crystal, symmetry, system, method, result, observed
rhombohedral Ba2Sr(PO4)2, No. 160, -, r²SCAN+rVV10, magnetization M 0.00 Bohr magnetons per atom, -
tetragonal Hf2GeO6, No. 88, -, an optimally tuned hybrid with spin-orbit coupling, calculated band-gap energy 6.92 eV, -
wurtzite CdSe, P63mc, -0.75% biaxial strain in the (0001) plane, HSE, calculated min. direct gap 1.623 eV, unstrained CdSe (P63mc): band gap = 1.7 eV (300 K)
monoclinic potassium erbium bromide (KErBr4), No. 13, -, r²SCAN, calculated density 3.93 g cm⁻³; decomposition energy (negative if stable) 21 meV atom⁻¹, -
cubic cobalt niobium nitride (Co3NbN4), No. 215, "double counting: fixed, kelvin: 600", PBEsol+DMFT at 600 K with no U on the anions and a fixed double counting, "magnetic-ion character at the poorer band edge in DMFT, set to 0 if gapless or if a wide band determines the gap 0.0 %", -
cubic Laves phase ZrMo2, -, under 5 GPa, DFT-LDA, DOS near EF (about ±0.2 eV) 0.533 states/eV per atom, -
Ag2BaSnSe4, I222, -, r²SCAN+rVV10, formation energy -0.86 eV/atom, -
YSi2, P6/mmm, "neutral C interstitial, 24-atom cell", GGA-PBEsol, DOS near EF (about ±0.4 eV) 0.463 states/eV per atom, -
orthorhombic manganese cobalt boride (MnCo2B), No. 62, -, GGA-PBE, calculated density 7.82 g cm⁻³; decomposition energy (negative if stable) 12 meV atom⁻¹; cohesive energy 5.29 eV/atom; density of states at the Fermi energy 0.76 per eV per atom, -
FeSbO4, I41md, -, HSE, calculated smallest direct gap 3.13 eV; calculated density 6.08 g cm⁻³, "FeSbO4 (rutile, P42/mnm): density = 6 g/cm³ (powder)"
orthorhombic PbLuCuSe2S, No. 63, -, an optimally tuned hybrid with spin-orbit coupling, calculated band-gap energy 2.03 eV, -
GeBr2, R-3m, -, r²SCAN+D4, electron effective mass 0.42 m₀, -